Simulation summary

We ran r²SCAN on the Ta<sub>3</sub>W(114) surface [Immm, No. 71] and found that its surface energy is 3.14 J/m².
When the PbCdBr<sub>4</sub>(100) surface [I4<sub>1</sub>/a, No. 88] is calculated with r2SCAN+rVV10, the surface energy is 0.29 J/m².
When the SrZnAsF(102) surface [P4/nmm, No. 129] is calculated with r²SCAN, the surface energy is 0.55 J/m².
When the CuZn<sub>2</sub>GaTe<sub>4</sub>(001) surface [I-42m, No. 121] is calculated with r²SCAN, the surface energy is 0.46 J/m².
We ran MACE-MPA-0 (machine-learned potential) on the (100) surface of CaSnS2 [P4/nmm] (8.1 Å film) and found that its surface energy is 0.37 J/m².
We ran GGA-PBEsol on the Ti<sub>3</sub>Nb<sub>3</sub>GeSi<sub>2</sub>(10-10) surface [P-62m, No. 189] (5.9 Å slab) and found that its surface energy is 2.82 J/m².
We ran r²SCAN on the CuSnF<sub>6</sub>(032) surface [P-1, No. 2] (top layer 3 F, then CuSn) and found that its surface energy is 0.71 J/m².
We ran r²SCAN on the (11-26) surface of SnNb2(CP3O12)(PO4)3 [R3] (remark: perhaps lowered by a distortion) and found that its surface energy is 0.91 J/m².
We ran GGA-PBEsol on the MnCo<sub>5</sub>Ga<sub>6</sub>(001) surface [Immm, No. 71] (12.0 Å slab) and found that its surface energy is 1.64 J/m².
When the TlSbP<sub>2</sub>S<sub>6</sub>(10-1) surface [P2<sub>1</sub>, No. 4] is calculated with r²SCAN, the surface energy is 0.09 J/m².
When the NbRh(001) surface [P2/m, No. 10] (top layer NbRh, then NbRh) is calculated with r²SCAN, the surface energy is 2.35 J/m².
We ran r²SCAN on the Li<sub>2</sub>Ga<sub>7</sub>(010) surface [Cm, No. 8] and found that its surface energy is 0.95 J/m².